## Fe4Al13 with 1 of 8 Fe atoms replaced by Pt
r2SCAN meta-GGA results
volume change on formation from the elements: -5.77 %
heat of formation: -0.253 eV/atom
ΔE vs. competing phases: 0.0013 eV/atom

## pure Cu3Al
r2SCAN meta-GGA results
volume change on formation from the elements: -4.10 %
heat of formation: -77.92 kJ/mol
ΔE vs. competing phases: -5.88 kJ/mol
elastic modulus (E): 141.700 GPa
B: 151.5 GPa
shear modulus of elasticity: 52.7 GPa